- PbCo2(HPO3)3 [Cm]: r2SCAN+U phonon contribution to the entropy (T = 50 K) 34 J/(mol K), phonon contribution to the entropy (T = 100 K) 99 J/(mol K), phonon contribution to the entropy (T = 200 K) 225 J/(mol K), phonon contribution to the entropy (T = 298 K) 324 J/(mol K), phonon contribution to the entropy (T = 600 K) 549 J/(mol K), phonon contribution to the entropy (T = 1000 K) 747 J/(mol K)
- Ti2MgO4 [Cmcm], (001) biaxial strain, ε = +1.5%: PBEsol+DMFT Sommerfeld coefficient γ 9.800 mJ/(mol K²)
- W2Gd2O9 [P-1]: r2SCAN phonon contribution to the entropy (T = 50 K) 23 J/(mol K), phonon contribution to the entropy (T = 100 K) 78 J/(mol K), phonon contribution to the entropy (T = 200 K) 186 J/(mol K), phonon contribution to the entropy (T = 298 K) 274 J/(mol K), phonon contribution to the entropy (T = 600 K) 465 J/(mol K), phonon contribution to the entropy (T = 1000 K) 623 J/(mol K); vs measured: W2Gd2O9 (P21/c): standard entropy 361 J/(mol K) (298 K)
- Co6BaAs2 [P4/mmm]: PBEsol+DMFT Sommerfeld coefficient γ 120.69 mJ/(mol K²)
- InIrBa5 [C2/c]: r2SCAN E_above_hull 51 meV/atom, atomization energy per atom 3.09 eV per atom, DOS(EF) 0.74 per eV per atom, bare Sommerfeld coefficient 12.18 mJ/(mol K²), mass per unit volume 4.86 g/cc, SOC-corrected formation energy -0.252 eV per atom
- Co12Sc2B7 [P-6]: r2SCAN E_above_hull 84 meV/atom, atomization energy per atom 5.41 eV per atom, DOS(EF) 0.70 per eV per atom, bare Sommerfeld coefficient 34.6 mJ/(mol K²), mass per unit volume 7.37 g/cc
- Nb4TaSe4 [I4/m]: PBEsol+DMFT Sommerfeld coefficient γ 10.584 mJ/(mol K²)
- TiFe3Bi3BaO12 [R3]: r2SCAN+U phonon contribution to the entropy (T = 50 K) 46 J/(mol K), phonon contribution to the entropy (T = 100 K) 134 J/(mol K), phonon contribution to the entropy (T = 200 K) 316 J/(mol K), phonon contribution to the entropy (T = 298 K) 464 J/(mol K), phonon contribution to the entropy (T = 600 K) 776 J/(mol K), phonon contribution to the entropy (T = 1000 K) 1022 J/(mol K)
- GaAu6Ba2 [P-3m1]: r2SCAN E_above_hull 96 meV/atom, atomization energy per atom 3.60 eV per atom, DOS(EF) 0.34 per eV per atom, bare Sommerfeld coefficient 7.20 mJ/(mol K²), mass per unit volume 12.01 g/cc, SOC-corrected formation energy -0.526 eV per atom
- Sr5P9 [Fdd2]: r2SCAN E_above_hull 29 meV/atom, atomization energy per atom 3.79 eV per atom, DOS(EF) 0.24 per eV per atom, bare Sommerfeld coefficient 8.0 mJ/(mol K²), mass per unit volume 3.46 g/cc
- Ag2Pd5Ta [I4/mmm]: r2SCAN E_above_hull 0.0 meV/atom, atomization energy per atom 4.58 eV per atom, DOS(EF) 0.34 per eV per atom, bare Sommerfeld coefficient 6.48 mJ/(mol K²), mass per unit volume 12.32 g/cc, SOC-corrected formation energy -0.309 eV per atom
- CuRuNi2 [P4/mmm]: r2SCAN E_above_hull 101 meV/atom, atomization energy per atom 4.77 eV per atom, DOS(EF) 0.80 per eV per atom, bare Sommerfeld coefficient 7.56 mJ/(mol K²), mass per unit volume 10.16 g/cc